Computed values

ordered Mg₀.₅Hg₀.₅O (space group R-3m, No. 166) was studied in HSE06, where its cell volume (hexagonal axes, 12 atoms) equals 161.0 Å³.